First-principles data

Crystal; Space group; Functional; Entropy at 298.15 K [J/(mol K)]
LuTlSe2; R-3m; DFT (PBEsol); 186.92
strontium silver selenide SrAg2Se2; P-3m1, No. 164; DFT (PBEsol); 227.75
Sr2BiI; R-3m; DFT (r2SCAN); 205.96
cadmium strontium oxide Cd2SrO3; P-3m1, No. 164; PET-OMAD-S (machine-learned potential); 174.12
HfTiC2; P4/mmm; DFT (PBEsol); 65.20
Al3As2Sb; P3m1, No. 156; DFT (r2SCAN); 171.84
thallium indium disulfide (TlInS2); R3m, No. 160; DFT (PBEsol); 161.72
intermetallic TaPt2; I4/mmm, No. 139; DFT (r2SCAN); 128.94